Computed values

[r²SCAN] HfPdGa [P-62m] (remark: doubtful): average DOS within approximately ±0.2 eV of the Fermi level = 0.303 states/eV per atom
[r²SCAN] MgBeSi2As4 [I-4]: ΔEf = -0.31 eV per atom
[HSE] CuPS [Pnma]: theoretical Eg (direct) = 0.73 eV, theoretical band gap including spin-orbit coupling = 0.54 eV, theoretical direct band gap with SOC = 0.73 eV
[r²SCAN] BaSrPd2P2 [P-3m1] (remark: doubtful: two programs disagree under PBEsol): ρλ product along [001] = 193.9 10⁻¹⁶ Ω m²
[r²SCAN+rVV10] Ba6Hf5S16 [I4/mmm]: mean atomic volume = 25.3 Å^3/atom
[r²SCAN+rVV10] monoclinic thallium lead chromium selenide Tl3Pb2CrSe6 [C2/m]: DOS at EF with SOC = 0.33 per eV per atom
[r²SCAN with HSE06 band edges] tetragonal lithium uranium oxide Li4UO5 [I4/m], hydrogen interstitial defect (H_i): ZPL position for hole capture by a center of charge 0 = 2.62 eV, average vibrational quantum for hole capture by a center of charge 0 = 92 meV
[HSE] diamond cubic Si [Fd-3m], S on Si's site next to Zn on Si's site: pair binding energy (Fermi level at the valence band maximum, positive if bound) = 1.73 eV, pair binding energy (Fermi level in the middle of the gap, positive if bound) = 2.55 eV, pair binding energy (Fermi level at the conduction band minimum, positive if bound) = 1.79 eV, pair binding energy (neutral defects, positive if bound) = 3.14 eV
[r²SCAN+rVV10] monoclinic potassium strontium cerium selenide K2SrCeSe4 [P2/m], 300 K: κ-weighted median phonon group velocity for transport along the least conductive direction = 0.94 km/s, median heat-carrier lifetime in the least thermally conductive direction = 11 ps
[HSE] orthorhombic zirconium vanadium carbide ZrV3C4 [Pmm2], keeping the TiV3C4 lattice: lowest zone-center optical phonon frequency (negative if imaginary) = 114.6 cm^-1
[HSE] a-InGaZnO4, platinum interstitial defect (Pt_i), arithmetic mean over sites (remark: this method failed its lab check; a learned potential made the glass): defect U_eff, charge state +2 = 1.84 eV, defect U_eff, charge state +1 = -0.57 eV
[r²SCAN+U] triclinic iron scandium tin oxide Fe2ScSnO6 [P1]: electron effective mass at 19° from the b axis = 2.1 m_0, me* at 11° from [110] = 2.2 m_0
[r²SCAN+U shifted to the HSE06 gap] Li2CeLuF8 [I-4]: photon energy at which the direct absorption coefficient reaches 1 μm⁻¹ = 6.94 eV, theoretical absorption onset relative to the band gap = 2.07 eV, photon energy at which the direct absorption coefficient reaches 10 μm⁻¹ = 6.99 eV, direct optical absorption coefficient α at λ = 589 nm = 0.00 per μm, ideal solar cell efficiency η (thickness L = 0.5 μm, direct absorption) = 0.0 %
[r²SCAN] orthorhombic Lu-Zn compound LuZn2 [Imma], (101)-oriented surface, terminated by 2 Zn, with Lu beneath: tensile surface stress τ averaged over in-plane directions = 1.1 N/m
[r²SCAN+rVV10] triclinic C18H26CuN4O4S2 [P-1]: energy above hull (E_hull) = 198 meV per atom, atomization energy per atom = 4.57 eV per atom, density = 1.68 g cm⁻³
[GGA-PBEsol] tetragonal Sr-Ni-Zn-Ga compound Sr2Ni3ZnGa4 [P-4m2]: bulk modulus = 82 GPa
[r²SCAN] hexagonal scandium gold silicide ScAuSi [P-62m]: number of electrons in occupied 3d states per Sc atom = 1.9, centroid of the occupied Sc 3d PDOS (EF = 0) = -2.42 eV, number of electrons in occupied 5d states per Au atom = 9.6, centroid of the occupied Au 5d PDOS (EF = 0) = -5.78 eV, number of electrons in occupied 3p states per Si atom = 3.4, centroid of the occupied Si 3p PDOS (EF = 0) = -3.49 eV
[r²SCAN+rVV10] R-3m Ba3As2O8(01-12) on Fm-3m BaO(100): work of separation (WoS) = 0.602 J/m^2, minimum distance across the interface d_min = 2.47 Å, interfacial dipole = 0.393 eV
[r²SCAN+rVV10] Tl2InPaCl8 [P2/m]: electric field gradient Vzz at Pa = 28.1 ×10²¹ V/m², asymmetry parameter of the electric field gradient at Pa = 0.26
[r²SCAN] Ta4WMn [P4/mmm]: plasma energy = 5.91 eV, r.m.s. Fermi speed = 5.75 ×10⁵ m/s, resistivity–mean free path product (ρλ) = 8.78 ×10⁻¹⁶ Ω m², smallest intraband plasma frequency = 4.35 eV, ωp,max = 6.55 eV, ρ × λ (best axis) = 7.03 ×10⁻¹⁶ Ω m²
[r²SCAN] Cs2PtHg [P-3m1]: plasma energy = 2.85 eV, r.m.s. Fermi speed = 5.49 ×10⁵ m/s, resistivity–mean free path product (ρλ) = 37.5 ×10⁻¹⁶ Ω m², smallest intraband plasma frequency = 1.37 eV, ωp,max = 4.54 eV, ρ × λ (best axis) = 16.0 ×10⁻¹⁶ Ω m²
[r²SCAN shifted to the HSE06 gap] Li3ScSe3 [R-3]: ordinary-ray index of refraction at a wavelength of 589 nm = 2.48, RI at 589 nm (along c) = 2.50
[r²SCAN] monoclinic CsAlP2O7 [P21/c]: energy above hull (E_hull) = 0.0 meV per atom, atomization energy per atom = 5.52 eV per atom, density = 3.72 g cm⁻³
[r²SCAN] monoclinic Ta-Pd-Pt compound Ta2Pd6Pt [C2/m]: interband contribution to ε2 at 0.5 eV = 65, interband contribution to ε2 at 0.75 eV = 47, interband contribution to ε2 at 1 eV = 41, interband contribution to ε2 at 1.25 eV = 34, interband contribution to ε2 at 1.5 eV = 31, interband contribution to ε2 at 2 eV = 25
[r²SCAN] ZrGaSn [Cmcm]: stiffness matrix element C11 = 164 GPa, stiffness matrix element C12 = 68.6 GPa, stiffness matrix element C13 = 85.2 GPa, stiffness matrix element C22 = 138 GPa, stiffness matrix element C23 = 46.2 GPa, stiffness matrix element C33 = 186 GPa
[r²SCAN] tetragonal Nb-Fe-In compound Nb2FeIn [P4/mmm]: wavelength of the dip in reflectivity = 510 nm, reflectance at the dip = 53 %
[r²SCAN] monoclinic rubidium potassium yttrium fluoride Rb2KYF6 [P21/c]: bulk modulus = 34 GPa
[r²SCAN] double perovskite barium magnesium tungstate: photon energy at which the absorption coefficient reaches 10 μm⁻¹ = 3.914 eV, R(589 nm) = 15.15 %, refractive index at 589 nm = 2.275, Im(ñ) at 589 nm = 0.000, refractive index at 193 nm = 1.566, Im(ñ) at 193 nm = 0.172
[r²SCAN] tetragonal Ba-Ga-Sn compound BaGaSn3 [I4mm]: ΔEf = -0.38 eV per atom
[r²SCAN+rVV10] monoclinic NaTl2SbBr6 [P21/c]: number of electrons in occupied 6s states per Tl atom = 2.0, centroid of the occupied Tl 6s PDOS (E_VBM = 0) = -3.46 eV, number of electrons in occupied 6p states per Tl atom = 0.8, number of electrons in occupied 5s states per Sb atom = 2.0, centroid of the occupied Sb 5s PDOS (E_VBM = 0) = -7.43 eV, number of electrons in occupied 5p states per Sb atom = 2.1
[r²SCAN+U] orthorhombic Mn2O3Br [Pnma]: Mn–O nearest-neighbor distance = 1.88 Å, Mn–Br nearest-neighbor distance = 2.48 Å
[HSE12s] triclinic C16H10CdN4O2 [P-1]: theoretical Eg = 3.25 eV